TASK run on Ag2GeTeS2 [Cc, no. 9] finished: calculated Eg,dir^TASK − Eg,fund^TASK = 0.25 eV
TASK run on GaLaN2 [Pna2_1, no. 33] finished: calculated Eg,dir^TASK − Eg,fund^TASK = 0.11 eV